| compound | space group | theory | ω_max [1/cm] | highest zone-centre LO frequency [1/cm] | centroid of the phonon DOS [1/cm] | Debye characteristic temperature from the first moment of the phonon spectrum [K] | largest gap in the vibrational density of states (VDOS) [1/cm] | zero-point energy [meV atom⁻¹] |
|---|---|---|---|---|---|---|---|---|
| trigonal AgAuF₆ | P312 | DFT-r2SCAN | 595 | 595 | 249 | 478 | 174 | 46.4 |